Calculated properties

YAg2O4 in C2/c by HSE06 => largest absolute integrated magnetization in any Ag atomic sphere 0.45 μ_B, largest absolute integrated magnetization in any O atomic sphere 0.14 μ_B